Q: What does r2SCAN+rVV10 give for InGaP2(112) (P-4m2) [zincblende (110)] deposited on ZnSnAs2(110) (I-42d), coincidence cell 3 (remark: not checked against measurements)?
A: The valence offset (film less substrate) is -0.47 eV and the conduction offset (film less substrate) is 0.64 eV.

Q: What does r2SCAN+rVV10 with HSE06 band edges give for AlP(110) (F-43m) deposited on ZnSe(110) (F-43m)?
A: The valence offset (film less substrate) is -0.195 eV and the conduction offset (film less substrate) is -0.271 eV.

Q: What does r2SCAN+rVV10 with HSE06 band edges give for ZrO2(111) (Fm-3m) deposited on AuI(001) (P42/ncm)?
A: The valence offset (film less substrate) is -2.79 eV and the conduction offset (film less substrate) is 0.106 eV.

Task: estimate the r2SCAN+rVV10 with HSE06 band edges result for SnS2(0001) (P-3m1) deposited on InN(11-20) (P63mc), coincidence cell 3.
Answer: valence offset (film less substrate) -1.34 eV and conduction offset (film less substrate) 0.262 eV

Task: estimate the r2SCAN+rVV10 with HSE06 band edges result for Rb2P3(011) (Fmmm) deposited on GdInO3(10-10) (P63cm) (remark: 4f levels left out).
Answer: valence offset (film less substrate) 2.89 eV and conduction offset (film less substrate) 0.710 eV

Task: estimate the r2SCAN+rVV10 with HSE06 band edges result for HfO2(100) (Pca21) deposited on Zr3GeO8(001) (I-42m).
Answer: valence offset (film less substrate) 0.218 eV and conduction offset (film less substrate) 0.544 eV

Q: What does r2SCAN+rVV10 with HSE06 band edges give for Ba4As2O(101) (I4/mmm) deposited on MgO(100) (Fm-3m)?
A: The valence offset (film less substrate) is 3.11 eV and the conduction offset (film less substrate) is -2.45 eV.

Task: estimate the r2SCAN+rVV10 with HSE06 band edges result for CeO2(111) (Fm-3m) deposited on Th3N4(0001) (R-3m).
Answer: valence offset (film less substrate) -1.89 eV and conduction offset (film less substrate) -0.65 eV

Q: What does r2SCAN+rVV10 with dielectric-dependent hybrid r2SCAN band edges give for AgAlTe2(103) (I-42d) deposited on AgInSe2(103) (I-42d), coincidence cell 3 (remark: not checked against measurements)?
A: The valence offset (film less substrate) is 0.33 eV and the conduction offset (film less substrate) is 1.57 eV.

Q: What does r2SCAN+rVV10 with HSE06 band edges give for InSb(100) (F-43m) deposited on LaP(100) (Fm-3m)?
A: The valence offset (film less substrate) is 0.41 eV and the conduction offset (film less substrate) is 0.43 eV.

Task: estimate the r2SCAN+rVV10 with HSE06 band edges result for GeTe(100) (Fm-3m) deposited on SrO(100) (Fm-3m).
Answer: valence offset (film less substrate) 2.61 eV and conduction offset (film less substrate) -1.88 eV

Q: What does r2SCAN+rVV10 with HSE06 band edges give for P21/m PbTi3O7(001) on Fdd2 PtF4(110)?
A: The valence offset (film less substrate) is 1.06 eV and the conduction offset (film less substrate) is 1.04 eV.

Q: What does r2SCAN+rVV10 with HSE06 band edges give for CaF2(110) (Fm-3m) deposited on Ga2AsP(001) (P-4m2) [zincblende (100)], coincidence cell 4?
A: The valence offset (film less substrate) is -6.01 eV and the conduction offset (film less substrate) is 1.72 eV.

Q: What does r2SCAN+rVV10 with HSE06 band edges give for RbYS2(10-14) (R-3m) deposited on LiZnP(110) (F-43m)?
A: The valence offset (film less substrate) is -1.44 eV and the conduction offset (film less substrate) is -0.0702 eV.

Q: What does r2SCAN+rVV10 with HSE06 band edges give for F-43m ZnTe(110) on P63/mmc GaS(0001)?
A: The valence offset (film less substrate) is 0.71 eV and the conduction offset (film less substrate) is 0.47 eV.

Task: estimate the r2SCAN+rVV10 with HSE06 band edges result for BN(0001) (P63/mmc) deposited on Sc2S3(001) (Fddd).
Answer: valence offset (film less substrate) -0.839 eV and conduction offset (film less substrate) 2.75 eV

Task: estimate the r2SCAN+rVV10 with HSE06 band edges result for Cu2CdSnTe4(001) (I-42m) deposited on Zn2SnO4(001) (Imma) [spinel (100)].
Answer: valence offset (film less substrate) 2.01 eV and conduction offset (film less substrate) -0.295 eV

Q: What does r2SCAN+rVV10 with HSE06 band edges give for Si(100) (Fd-3m) deposited on RbLaO2(10-14) (R-3m)?
A: The valence offset (film less substrate) is 3.00 eV and the conduction offset (film less substrate) is -0.632 eV.

Task: estimate the r2SCAN+rVV10 with HSE06 band edges result for BaHfN2(001) (P4/nmm) deposited on Ba2CaWO6(001) (I4/m).
Answer: valence offset (film less substrate) 1.71 eV and conduction offset (film less substrate) -0.39 eV

Q: What does HSE06 give for CdSnAs2(101) (I-42d) deposited on AgInSe2(101) (I-42d), coincidence cell 2 (remark: this method missed its lab check)?
A: The valence offset (film less substrate) is 1.01 eV and the conduction offset (film less substrate) is 0.30 eV.

Task: estimate the r2SCAN+rVV10 with HSE06 band edges result for BaAgSb(0001) (P63/mmc) deposited on GaAs(111)A (F-43m), coincidence cell 2.
Answer: valence offset (film less substrate) 0.678 eV and conduction offset (film less substrate) -0.273 eV

Q: What does r2SCAN+rVV10 give for GaP(110) (F-43m) deposited on AlGaAs2(100) (P-4m2) [zincblende (110)] (remark: not checked against measurements)?
A: The valence offset (film less substrate) is -0.25 eV and the conduction offset (film less substrate) is 0.15 eV.

Q: What does r2SCAN+rVV10 with HSE06 band edges give for Fm-3m KCl(100) on Fm-3m PbSe(100)?
A: The valence offset (film less substrate) is -3.36 eV and the conduction offset (film less substrate) is 2.93 eV.

Q: What does r2SCAN+rVV10 with HSE06 band edges give for BaCu2S2(001) (Pnma) deposited on CaMgC2O6(10-14) (R-3)?
A: The valence offset (film less substrate) is 3.06 eV and the conduction offset (film less substrate) is -2.11 eV.